{"formula": "YNi4Zn", "sg": "Cmmm", "xc": "r²SCAN", "nearest-neighbour Ni–Ni distance [angstrom]": 2.42, "NN Ni–Zn separation [angstrom]": 2.45, "NN Y–Ni separation [angstrom]": 2.75}
{"formula": "Cr3PdB3", "sg": "Cmcm", "xc": "r²SCAN", "nearest-neighbour B–B distance [angstrom]": 1.74, "NN Pd–B separation [angstrom]": 2.18, "NN Cr–B separation [angstrom]": 2.22}
{"formula": "BaCrUO6", "sg": "C2", "xc": "r2SCAN+U", "NN Cr–O separation [angstrom]": 1.83, "NN U–O separation [angstrom]": 2.03, "NN Ba–O separation [angstrom]": 2.70}
{"formula": "Ba2FeGe2O7", "sg": "P-421m", "xc": "r2SCAN+U", "NN Ge–O separation [angstrom]": 1.73, "NN Fe–O separation [angstrom]": 2.00, "NN Ba–O separation [angstrom]": 2.70}
{"formula": "VIr2Zn", "sg": "P4/mmm", "xc": "r²SCAN", "NN V–Ir separation [angstrom]": 2.60, "NN Ir–Zn separation [angstrom]": 2.67}